Formula & Space group & Functional & Result \\
\hline
TiRuCoGa & F$\bar{4}$3m, No. 216 & HSE06 & volume of the unit cell 206.1 Å³; number of formula units Z 4 \\
Pt7Ag5B2 & P31m & r²SCAN & volume of the unit cell (14 atoms) 208.5 Å³ \\